{"compound": "Hf2Ga2Ca3SiO12", "space_group": "I41/acd, tetragonal", "method": "r2SCAN+U, scaled to measurement", "Eem(Mn²⁺) from r²SCAN+U [eV]": 1.98}